Calculated properties

r2SCAN+rVV10 with HSE06 band edges predicts that lithium at the mercury position in cubic HgCd₃S₄ (P-43m, No. 215) has a (+/0) level relative to the valence band maximum of 0.07 eV, a (+/0) level's depth below the conduction band minimum of 1.59 eV, a (0/-) level relative to the valence band maximum of 0.08 eV and a (0/-) level's depth below the conduction band minimum of 1.58 eV.
PBE0 predicts that P on Si's site in HfSiO4 (I41/amd) (remark: some electrons of P_Si(-3) may be the host's own; some electrons of P_Si(-5) may be the host's own; P_Si(-5) may not be converged) has a (3-/5-) level relative to the valence band maximum of 7.28 eV.